Computed values

We ran r²SCAN on Yb2W2C3 (space group C2/m) and found that its magnitude of the Yb spin magnetic moment with spin-orbit coupling is 0.23 μB and its total spin magnetic moment with spin-orbit coupling is 0.43 μB per formula unit.
When Sc3Ni2Zn3 (space group P-62m) is calculated with r²SCAN, the unscreened intraband plasma energy is 3.74 eV, the minimum Drude plasma frequency over polarization directions is 2.93 eV, the lowest plasmon excitation energy is 13.56 eV, the plasmonic quality factor −ε1/ε2 at 633 nm is 0.40, the solar absorptance of an opaque sample is 35 % and the daylight transmittance of a 10 nm film is 29 %.
When HfVSi (space group No. 129) is calculated with the RPA on the bulk modulus (on r²SCAN's orbitals), the bulk modulus in the random-phase approximation is 168 GPa.
When MnFeRh4Ga2 (space group P4/mmm) is calculated with r²SCAN, the unscreened intraband plasma energy is 3.99 eV, the minimum Drude plasma frequency over polarization directions is 3.89 eV, the lowest plasmon excitation energy is 14.61 eV, the solar absorptance of an opaque sample is 47 %, the daylight transmittance of a 10 nm film is 21 % and the spectral width of the hyperbolic regime is 0.00 eV.
We ran r²SCAN on La3NiSn7 (space group Amm2) and found that its La 5d projected DOS at the Fermi level (states/eV per La atom) is 0.45, its La 4f projected DOS at the Fermi level (states/eV per La atom) is 0.096, its Ni 3d projected DOS at the Fermi level (states/eV per Ni atom) is 0.42, its Sn 5s projected DOS at the Fermi level (states/eV per Sn atom) is 0.048 and its Sn 5p projected DOS at the Fermi level (states/eV per Sn atom) is 0.29.
When SrHgGeSe4 (space group No. 40) is calculated with r²SCAN+rVV10 and r²SCAN, the 11 component of the elastic stiffness tensor in Voigt notation is 57.0 GPa, the 12 component of the elastic stiffness tensor in Voigt notation is 18.1 GPa, the 13 component of the elastic stiffness tensor in Voigt notation is 25.4 GPa, the 22 component of the elastic stiffness tensor in Voigt notation is 57.1 GPa, the 23 component of the elastic stiffness tensor in Voigt notation is 24.6 GPa and the 33 component of the elastic stiffness tensor in Voigt notation is 83.7 GPa.
We ran r²SCAN+rVV10 on Pt2VSe6 (space group No. 11) and found that its N(EF) with SOC is 0.23 per eV per atom.
When Mn2(SO4)(OH)2 (space group No. 15) is calculated with r²SCAN+U, the bulk modulus K is 80 GPa.
When CdAs2 (space group No. 98) ((110)-plane biaxial strain: -4.5%) is calculated with r²SCAN, the lowest zone-center optical phonon frequency (negative if imaginary) is 46.26 cm^-1.
When NiIn2GeO6 (space group No. 146) (600 K) is calculated with r²SCAN+U, the lattice thermal conductivity κL of an individual 100 nm crystallite along the a axis is 3.6 W m-1 K-1, the b-axis lattice thermal conductivity of a single 100 nm grain is 3.6 W m-1 K-1 and the lattice thermal conductivity κL of an individual 100 nm crystallite along the c axis is 3.2 W m-1 K-1.
When MnFe5PtCo (space group No. 38) is calculated with PBEsol, the net spin moment is 2.23 Bohr magnetons per atom.
When AlSn4S6 (space group No. 9) is calculated with r²SCAN+rVV10, the E_hull is 138 meV per atom, the energy of cohesion is 3.83 eV atom⁻¹, the mass per unit volume is 4.00 g/cc and the formation energy with SOC is -0.546 eV atom⁻¹.
We ran r²SCAN+rVV10 on Co3TiS5 (space group No. 8) and found that its mass per unit volume is 3.90 g/cc, its E_hull (compound itself excluded from the hull) is 131 meV per atom, its energy of cohesion is 4.65 eV atom⁻¹ and its total density of states (TDOS) at EF is 0.05 per eV per atom.
We ran r²SCAN on TaPt (space group No. 63) and found that its cell length a is 2.802 Å, its cell parameter along the b axis is 10.37 Å, its cell parameter along the c axis is 4.572 Å, its mass per unit volume is 18.81 g/cc and its mean nearest-neighbor separation is 2.723 Å.
We ran r²SCAN on Pr4O4(PO4)Cl (space group No. 31) and found that its strongest IR peak position is 341 cm^-1, its IIR of the strongest band is 1612 km/mol, its IR intensity summed over all modes is 10639 km/mol and its highest polar LO phonon frequency is 1075 cm^-1.
When Bi3AsS6 (space group No. 36) is calculated with r²SCAN+rVV10 and r²SCAN, the hole Fröhlich coupling constant is 1.87, the hole-polaron binding energy Eb is 52 meV, the m_pol (holes) is 2.2 m₀ and the average energy of the polar longitudinal-optic modes is 27 meV.